Calculated properties

[r2SCAN with HSE06 band edges] La2SiO5 (C2/c), Al on Si's site: charge-state transition level (0/−1) referenced to the VBM = 1.30 eV, charge-state transition level (0/−1) under the CBM = 4.99 eV
[DD-RSH-CAM] Cu2ZnSiTeS3 (Cm), substitutional Ni impurity at the Zn site: charge-state transition level (0/−1) referenced to the VBM = 1.96 eV, charge-state transition level (0/−1) under the CBM = 0.20 eV
[DFT-HSE06] orthorhombic BaF2 (Pnma), substitutional Na impurity at the Ba site (remark: further charges may be stable): charge-state transition level (0/−1) referenced to the VBM = 1.16 eV, charge-state transition level (0/−1) under the CBM = 7.96 eV
[DFT-HSE06] M-YTaO4, substitutional Cl impurity at the O site, site 8f at 0.16 0.29 0.66 (remark: further charges may be stable): charge-state transition level (+1/−1) referenced to the VBM = 4.50 eV, charge-state transition level (+1/−1) under the CBM = 1.22 eV